First-principles data

Task: estimate the r²SCAN+rVV10 shifted to the HSE06 gap result for Sr2GaO3Br [P4/nmm, tetragonal].
Answer: onset of direct absorption at 1 per μm 4.50 eV, calculated onset above band gap 0.41 eV, onset of direct absorption at 10 per μm 5.16 eV, direct absorption at 589 nm 0.00 per μm and efficiency of an ideal solar cell 0.5 μm thick by direct absorption 0.0 %

Task: estimate the r²SCAN+rVV10 shifted to the HSE06 gap result for C7H10AgClN2O4 [P-1, triclinic].
Answer: onset of direct absorption at 1 per μm 4.13 eV, calculated onset above band gap 0.08 eV, onset of direct absorption at 10 per μm 5.51 eV, direct absorption at 589 nm 0.00 per μm and efficiency of an ideal solar cell 0.5 μm thick by direct absorption 0.0 %

Task: estimate the r²SCAN shifted to the HSE06 gap result for SrZnOSe [Cmc21, orthorhombic].
Answer: onset of direct absorption at 1 per μm 3.27 eV, calculated onset above band gap 0.07 eV, onset of direct absorption at 10 per μm 4.27 eV, direct absorption at 589 nm 0.00 per μm and efficiency of an ideal solar cell 0.5 μm thick by direct absorption 2.4 %

Q: What does r²SCAN+rVV10 shifted to the HSE06 gap give for NaMgTeI [P3m1, trigonal]?
A: The onset of direct absorption at 1 per μm is 3.52 eV, the calculated onset above band gap is 0.04 eV, the onset of direct absorption at 10 per μm is 4.34 eV, the direct absorption at 589 nm is 0.00 per μm and the efficiency of an ideal solar cell 0.5 μm thick by direct absorption is 1.1 %.

Q: What does r²SCAN shifted to the HSE06 gap give for K4Mg3H10 [I4/mmm, tetragonal]?
A: The onset of direct absorption at 1 per μm is 5.02 eV, the calculated onset above band gap is 0.90 eV, the onset of direct absorption at 10 per μm is 5.53 eV, the direct absorption at 589 nm is 0.00 per μm and the efficiency of an ideal solar cell 0.5 μm thick by direct absorption is 0.0 %.

Task: estimate the r²SCAN+U+rVV10 shifted to the HSE06 gap result for RbAgCoBr4 [P21/m].
Answer: onset of direct absorption at 1 per μm 3.77 eV, calculated onset above band gap 0.20 eV, onset of direct absorption at 10 per μm 4.01 eV, direct absorption at 589 nm 0.00 per μm and efficiency of an ideal solar cell 0.5 μm thick by direct absorption 0.4 %

Task: estimate the r²SCAN+U+rVV10 shifted to the HSE06 gap result for Fe2(C2O4)(HPO4)2·4H2O [P21/c, monoclinic].
Answer: onset of direct absorption at 1 per μm 4.11 eV, calculated onset above band gap 0.00 eV, onset of direct absorption at 10 per μm 4.37 eV, direct absorption at 589 nm 0.00 per μm and efficiency of an ideal solar cell 0.5 μm thick by direct absorption 0.0 %

Q: What does r²SCAN+rVV10 shifted to the HSE06 gap give for C16H15Cl2NO2S [P-1, triclinic]?
A: The onset of direct absorption at 1 per μm is 4.77 eV, the calculated onset above band gap is 0.03 eV, the onset of direct absorption at 10 per μm is 4.78 eV, the direct absorption at 589 nm is 0.00 per μm and the efficiency of an ideal solar cell 0.5 μm thick by direct absorption is 0.0 %.

Task: estimate the r²SCAN+rVV10 shifted to the HSE06 gap result for Ge3Cl5F [Cm, monoclinic].
Answer: onset of direct absorption at 1 per μm 3.96 eV, calculated onset above band gap 0.12 eV, onset of direct absorption at 10 per μm 4.02 eV, direct absorption at 589 nm 0.00 per μm and efficiency of an ideal solar cell 0.5 μm thick by direct absorption 0.0 %

Q: What does r²SCAN shifted to the HSE06 gap give for GdAgO2 [P63/mmc, hexagonal]?
A: The onset of direct absorption at 1 per μm is 4.48 eV, the calculated onset above band gap is 0.63 eV, the onset of direct absorption at 10 per μm is 4.54 eV, the direct absorption at 589 nm is 0.00 per μm and the efficiency of an ideal solar cell 0.5 μm thick by direct absorption is 0.0 %.

Task: estimate the r²SCAN shifted to the HSE06 gap result for Cs2PdCl2F4 [I4/mmm, tetragonal].
Answer: onset of direct absorption at 1 per μm 3.74 eV, calculated onset above band gap 0.81 eV, onset of direct absorption at 10 per μm 3.88 eV, direct absorption at 589 nm 0.00 per μm and efficiency of an ideal solar cell 0.5 μm thick by direct absorption 1.0 %

Task: estimate the r²SCAN+U shifted to the HSE06 gap result for Pb2VO(SeO3)3 [P21/c, monoclinic].
Answer: onset of direct absorption at 1 per μm 4.56 eV, calculated onset above band gap 0.99 eV, onset of direct absorption at 10 per μm 5.23 eV, direct absorption at 589 nm 0.00 per μm and efficiency of an ideal solar cell 0.5 μm thick by direct absorption 0.4 %